{"formula": "spherocobaltite (CoCO₃)", "xc": "r2SCAN meta-GGA", "shear modulus [GPa]": 61, "Young's modulus [GPa]": 158}
{"formula": "rhombohedral intermetallic Sc₃AuZn₈", "sg": "R3m", "xc": "r2SCAN meta-GGA", "mean Bader charge (Sc) [e]": 1.47, "mean Bader charge (Au) [e]": -0.98, "mean Bader charge (Zn) [e]": -0.43}
{"formula": "tetragonal intermetallic MnCoZn₂", "sg": "I4/mmm", "xc": "r2SCAN meta-GGA", "density of states within about 0.2 eV of the Fermi level [states/eV per atom]": 0.280, "mean Fermi velocity [10⁵ m/s]": 7.004, "spin polarisation near the Fermi level [%]": -8.94, "elastic constant C11 [GPa]": 138.6, "elastic constant C12 [GPa]": 176.8, "elastic constant C13 [GPa]": 90.56}
{"formula": "tetragonal intermetallic Sr₂Rh₄ZnSn₃", "sg": "P4̄m2", "xc": "r2SCAN meta-GGA", "energy of formation [eV/atom]": -0.64}
{"formula": "alpha-MnTe", "sg": "P6₃/mmc", "experiment": "bulk modulus = 54 GPa", "xc": "r2SCAN+rVV10", "bulk modulus [GPa]": 56}
{"formula": "β-CrPO4", "sg": "Cmcm", "case": "O and P on each other's sites, charge: 0", "xc": "r2SCAN+U", "remark": "ends as another defect, in which an exchanged atom lies far from the site that it was given", "energy to exchange two nearby atoms [eV]": 12.09}
{"formula": "trigonal intermetallic NdHfAl₂", "sg": "P3̄m1", "xc": "r2SCAN meta-GGA", "remark": "4f moments left out; the magnetic order is undecided", "net moment [μB/atom]": 0.04}
{"formula": "HfAuCuIn", "sg": "F-43m", "xc": "HSE06 hybrid DFT", "energy of formation [eV/atom]": -0.32}
{"formula": "tetragonal intermetallic BaMg₂Bi₂", "sg": "I4/mmm", "case": "(101) slab, a half-occupied layer of Ba termination above Mg, from the bulk band edges", "xc": "HSE06 hybrid DFT", "surface electron affinity [eV]": 2.12}
{"formula": "Tl2CaFe3F12", "sg": "C2/m", "xc": "r2SCAN+U", "energy of formation [eV/atom]": -2.73}
{"formula": "tetragonal K₂CoWO₁₀P₂", "sg": "P4₁2₁2", "xc": "r2SCAN+U shifted to the HSE06 gap", "refractive index at 589 nm (across c)": 1.78, "refractive index at 589 nm (along c)": 1.84}
{"formula": "cubic CsPbCl3", "sg": "Pm-3m", "experiment": "shear modulus = 5.67 GPa (cubic perovskite, single crystal, 323 K, isotropic Hill average from single-crystal elastic constants, ultrasonic pulse), Poisson's ratio = 0.373 (cubic perovskite, single crystal, 323 K, isotropic Hill average from single-crystal elastic constants, ultrasonic pulse)", "xc": "SCAN", "isotropic shear modulus [GPa]": 10.6, "isotropic Young's modulus [GPa]": 27.9, "isotropic Poisson's ratio": 0.315, "elastic constant C11 [GPa]": 59.0, "elastic constant C12 [GPa]": 8.3, "elastic constant C13 [GPa]": 8.3}